Computed values

| crystal | symmetry | theory | CIELAB lightness | a* | b* value | colour coordinate C* (CIELAB) |
|---|---|---|---|---|---|---|
| Nb-Mo-Pd compound Nb6Mo5Pd | Immm | r²SCAN | 84 | 2 | 6 | 6 |
| La2YCBi | P4/mmm | r2SCAN+rVV10 | 60 | 6 | -10 | 12 |
| YNi6P4 (yttrium nickel phosphide) | P-6m2 | r²SCAN | 71 | 1 | 2 | 2 |
| Y4GaTeSe2 | P2/m | r2SCAN+rVV10 | 64 | 2 | 7 | 7 |
| Y2AuGe | Amm2 | r²SCAN | 75 | 4 | 1 | 4 |
| Y-Pt-In compound YPtIn2 | Cmcm | r²SCAN | 78 | 2 | 2 | 2 |
| La-Mg-Cu-Sn compound LaMgCuSn2 | I-4m2 | r²SCAN | 78 | -1 | 3 | 3 |
| Y-Ir-Pt-Zn compound Y3IrPt2Zn3 | P-62m | r²SCAN | 76 | 9 | 6 | 11 |